According to strained cells' levels (r²SCAN, without spin-orbit coupling), GeSeS in P2_1/c has a holes' deformation potential of 1.7 eV. According to r2SCAN, WMoSi4C6 in P3m1 has an energy of formation of 0.0 eV per atom. According to r2SCAN, titanium copper silicide (Ti2CuSi4) in Cmcm has a plasma frequency of 2.83 eV, a rms Fermi velocity of 3.75 ×10⁵ m/s, a resistivity times mean free path of 24.9 ×10⁻¹⁶ Ω m², a lowest plasma frequency of 1.70 eV, a highest plasma frequency of 3.38 eV and a resistivity times mean free path along best axis of 17.7 ×10⁻¹⁶ Ω m². According to r2SCAN, intermetallic Hf2Ir in I4/mcm has an energy of formation of -0.8 eV per atom. According to r2SCAN, zirconium selenide (ZrSe) in P6_3/mmc has a volume of 20 Å³ per atom. According to r²SCAN+rVV10, GeSe2 in Fdd2 has a nearest neighbours (Ge–Se) of 2.36 Å. According to r²SCAN+D3(BJ), Hf2NbSnS8 in P2/m has an energy of formation of -1.4 eV per atom. According to r²SCAN with HSE06 band edges, a Hf dopant on a La site in lanthanum palladium oxide (La2Pd2O5) in P4_2/m (Δμ at the growth limit of lowest defect ΔH_f) (remark: further charges may be stable) has a formation energy with Fermi level in mid gap of 1.89 eV.